- Cs$_2$PtBr$_2$Cl$_2$ in Pmm2: r2SCAN+rVV10 ΔE(VB1–VB2) 0.00 eV
- NaCd(BF$_4$)F$_2$ in C2: r²SCAN ΔE(VB1–VB2) 0.66 eV
- TiP$_2$S$_6$ in Fdd2: r2SCAN+rVV10 ΔE(VB1–VB2) 0.16 eV
- LaInPO in R-3m: r²SCAN ΔE(VB1–VB2) 0.35 eV
- Ba$_3$In$_2$WO$_9$ in Immm: r²SCAN ΔE(VB1–VB2) 0.22 eV
- AlS in R-3m: r2SCAN+rVV10 ΔE(VB1–VB2) 1.78 eV
- Na$_2$HfTe$_3$O$_{12}$ in R-3m: r²SCAN ΔE(VB1–VB2) 0.00 eV
- Cs$_6$InAs$_3$ in P2$_1$/m: r2SCAN+rVV10 ΔE(VB1–VB2) 0.00 eV